formula  symmetry  functional  result
Y₃Sc₃InN₇  R3m, rhombohedral  LDA  unit cell volume (hexagonal axes, 42 atoms) 523.0 Å³
Sr8Bi2Sb3  Cmmm  r2SCAN+rVV10  unit-cell volume 1028 Å³; number of formula units Z 2